First-principles data

Cu2PtMn (I4/mmm) was studied in LDA, where its net magnetic moment equals 4.01 μB per formula unit.